Simulation summary

Ce3Tb5N8 (R-3m, no. 166) | r2SCAN meta-GGA | unit cell volume (hexagonal axes): 740.6 Å³ | number of formula units Z: 3 | volume per atom: 15.43 Å³
NiYSe (Amm2) | SevenNet-0 (machine-learned potential) | unit cell volume: 109.0 Å³ | number of atoms in the cell: 6 | volume per atom: 18.16 Å³
SrGaSbO5 (C2/c) | r2SCAN meta-GGA | unit cell volume (Z = 4): 430.7 Å³
Zn2Si2Bi3Sb (C2, no. 5) | r2SCAN meta-GGA | unit cell volume: 474.5 Å³ | number of atoms in the cell: 16
Pb4Se2TeS (Cm, no. 8) | r2SCAN meta-GGA | unit cell volume: 480.3 Å³ | number of formula units Z: 2
ZrGaAlSi (I4/mmm, no. 139) | r2SCAN meta-GGA | unit cell volume: 266.4 Å³ | number of formula units Z: 4 | volume per atom: 16.65 Å³
KNa2Tl3I6 (C2/m, no. 12) | r²SCAN+rVV10 | unit cell volume (Z = 2): 939.6 Å³ | volume per atom: 39.15 Å³
GeSnO4 (P-4m2) | DFT (PBEsol) | unit cell volume: 63.87 Å³ | number of formula units Z: 1
BaPt3Ag2 (P6/mmm, no. 191) | DFT (PBEsol) | unit cell volume (Z = 1): 117.7 Å³ | volume per atom: 19.62 Å³
PbCdS2 (R3m, no. 160) | SCAN | unit cell volume (hexagonal axes): 708.5 Å³ | number of atoms in the cell: 24 | volume per atom: 29.52 Å³
LiB (P6_3/mmc, no. 194) | r2SCAN meta-GGA | unit cell volume (4 atoms): 43.20 Å³
CaCu5-type YFe5 (P6/mmm, no. 191) | r2SCAN meta-GGA | unit cell volume: 89.64 Å³ | number of formula units Z: 1 | volume per atom: 14.94 Å³
Ba6ZrO8 (Fm-3m, no. 225) | HSE06 hybrid DFT | unit cell volume (Z = 4): 1241 Å³
Sc4Hf4CoIr3Cu4 (P-43m, no. 215) | PET-OMat-S (machine-learned potential) | unit cell volume: 270.8 Å³ | number of formula units Z: 1 | volume per atom: 16.93 Å³
MgCdBe2S4 (Pc, no. 7) | r2SCAN meta-GGA | unit cell volume: 298.2 Å³ | number of formula units Z: 2
TaNi2Pt6 (C2/m, no. 12) | r2SCAN meta-GGA | unit cell volume (18 atoms): 260.1 Å³ | volume per atom: 14.45 Å³
Co3Pd (P4/nmm, no. 129) | r2SCAN meta-GGA | unit cell volume: 95.28 Å³ | number of atoms in the cell: 8
ordered CeOI0.75Br0.25 (P4mm, no. 99) | r²SCAN+rVV10 | unit cell volume: 293.8 Å³ | number of atoms in the cell: 12
MnNiInSn (F-43m) | AM05 | unit cell volume: 276.2 Å³ | number of formula units Z: 4
Nb6CuPb (Pm-3, no. 200) | HSE06 hybrid DFT | unit cell volume (Z = 1): 141.6 Å³
D022 VNi3 (I4/mmm) | r2SCAN meta-GGA | unit cell volume (8 atoms): 86.84 Å³
D022 TaPd3 (I4/mmm, no. 139) | r2SCAN meta-GGA | unit cell volume: 122.0 Å³ | number of formula units Z: 2
ReSbO6 (P2_1/m, no. 11) | r2SCAN meta-GGA | unit cell volume (16 atoms): 196.8 Å³
petedunnite (CaZnSi2O6) (C2/c, no. 15) | r2SCAN meta-GGA | unit cell volume: 444.0 Å³ | number of atoms in the cell: 40
TaCu5 (P-62m) | r2SCAN meta-GGA | unit cell volume (6 atoms): 75.80 Å³
ordered GaSe0.25S0.75 (Pm, no. 6) | DFT (PBE) (remark: doubtful: it relaxed to a cell whose proportions differ from the given one's by over 8%) | unit cell volume (8 atoms): 199.9 Å³
RaBa2AsAt3 (Pmmm, no. 47) | r2SCAN meta-GGA | unit cell volume (7 atoms): 345.9 Å³
ordered Cd0.5Zn0.5S (I-42d, no. 122) | r²SCAN+rVV10 | unit cell volume (16 atoms): 351.7 Å³
Dy4NiHg (F-43m, no. 216) | r2SCAN meta-GGA | unit cell volume (Z = 16): 2377 Å³
Ti2RuNi2Si5 (P4/mmm, no. 123) | r2SCAN meta-GGA | unit cell volume (10 atoms): 127.1 Å³
wurtzite HgTe | RPBE | unit cell volume (4 atoms): 154.1 Å³
ThSe2Cl2 (C2/m) | optPBE-vdW | unit cell volume (20 atoms): 611.3 Å³